According to r2SCAN+rVV10 with HSE06 band edges, a carbon dopant on a bismuth site in BaBiFMg (space group P4/nmm, tetragonal) (in the growth limit that most favours this defect) has a defect formation energy at mid-gap of 2.18 eV.